Simulation summary

| Formula | Symmetry | Case | Functional | Isomer shift against CaSnO3 or SnO2 (Sn) [mm/s] | Quadrupole splitting (Sn) [mm/s] | Field gradient Vzz (Sn) [×10²¹ V/m²] | Field gradient's asymmetry (Sn) |
|---|---|---|---|---|---|---|---|
| orthorhombic SnMgBaSb2 | Cmc21, #36 | 119Sn Mössbauer spectrum | r2SCAN+rVV10 | 3.07 | 0.70 | -8.43 | 0.15 |
| hexagonal Sn3AgTi5 | P63/mcm, #193 | 119Sn Mössbauer spectrum | r²SCAN | 1.69 | -0.50 | 5.46 | 0.79 |